First-principles data

* MoRbO2F3 (Imma): DFT-r2SCAN energy above hull 0.0 meV/atom, cohesive energy 4.79 eV/atom, density 3.81 g/cm³
* Sc2OCl3 (C2/m): r²SCAN+rVV10 energy above hull 15 meV/atom, cohesive energy 5.34 eV/atom, density 3.03 g/cm³
* SnMnBaF6 (P3): r²SCAN+U energy above hull 53 meV/atom, density 5.05 g/cm³, formation energy with spin-orbit coupling -3.162 eV/atom
* SnGe2Se6 (C2/c): r²SCAN+rVV10 energy above hull 59 meV/atom, cohesive energy 3.38 eV/atom, density 4.85 g/cm³, formation energy with spin-orbit coupling -0.288 eV/atom
* BaAg2PuCl8 (P-1): r²SCAN+U energy above hull 53 meV/atom, density 4.08 g/cm³
* CdCl2·H2O (Cmcm): r²SCAN+rVV10 energy above hull 43 meV/atom, cohesive energy 3.12 eV/atom, density 3.46 g/cm³
* Th2Rb2S5 (Cmce): r²SCAN+rVV10 energy above hull 4 meV/atom, cohesive energy 5.38 eV/atom, density 5.36 g/cm³, formation energy with spin-orbit coupling -2.073 eV/atom
* CuMgMn3O8 (Cm): r²SCAN+U energy above hull 63 meV/atom, density 4.51 g/cm³
* GaMnCs2S4 (Fddd): r²SCAN+rVV10 energy above hull 68 meV/atom, cohesive energy 3.73 eV/atom, density 3.54 g/cm³
* RuSr2SbO6 (P21/c): DFT-r2SCAN energy above hull 73 meV/atom, cohesive energy 5.09 eV/atom, density 6.46 g/cm³, formation energy with spin-orbit coupling -2.135 eV/atom
* Ni3Tl2Se4 (Fmmm): DFT-r2SCAN energy above hull 9 meV/atom, cohesive energy 3.52 eV/atom, density 7.33 g/cm³, formation energy with spin-orbit coupling -0.348 eV/atom
* Li2Cs2SiTe4 (P-1): r²SCAN+rVV10 energy above hull 0.0 meV/atom, cohesive energy 3.14 eV/atom, density 4.21 g/cm³, formation energy with spin-orbit coupling -0.955 eV/atom
* C13H15ClN2O4 (P-1): r²SCAN+rVV10 energy above hull 285 meV/atom, cohesive energy 4.75 eV/atom, density 1.54 g/cm³
* PuCrBa2O6 (Fm-3m): r²SCAN+U energy above hull 10 meV/atom, density 7.77 g/cm³
* FeAcLaN3 (P21/m): DFT-r2SCAN energy above hull 131 meV/atom, cohesive energy 5.42 eV/atom, density 7.18 g/cm³, formation energy with spin-orbit coupling -1.005 eV/atom
* MoY2SiO8 (I-4): DFT-r2SCAN energy above hull 0.0 meV/atom, cohesive energy 6.61 eV/atom, density 5.12 g/cm³
* InSnBF6 (C2): r²SCAN+rVV10 energy above hull 79 meV/atom, cohesive energy 4.54 eV/atom, density 3.42 g/cm³, formation energy with spin-orbit coupling -2.566 eV/atom
* YNaTeS (R3m): r²SCAN+rVV10 energy above hull 41 meV/atom, cohesive energy 4.59 eV/atom, density 4.26 g/cm³, formation energy with spin-orbit coupling -1.822 eV/atom
* Sn5MnBr12 (C2/m): r²SCAN+U+rVV10 energy above hull 48 meV/atom, density 4.54 g/cm³, formation energy with spin-orbit coupling -0.844 eV/atom
* WIn3O7 (P1): r²SCAN+U energy above hull 81 meV/atom, density 7.94 g/cm³
* Na2ErWO8P (Ibca): DFT-r2SCAN (remark: 4f levels left out) energy above hull 23 meV/atom, density 5.02 g/cm³, formation energy with spin-orbit coupling -2.767 eV/atom
* C13H19NO6 (P21): r²SCAN+rVV10 energy above hull 204 meV/atom, cohesive energy 4.63 eV/atom, density 1.38 g/cm³
* AmRa2SbO6 (R-3m): DFT-r2SCAN energy above hull 0.0 meV/atom, cohesive energy 5.16 eV/atom, density 9.36 g/cm³, formation energy with spin-orbit coupling -2.691 eV/atom
* KNbS6 (Cc): DFT-r2SCAN energy above hull 0.0 meV/atom, cohesive energy 3.96 eV/atom, density 2.73 g/cm³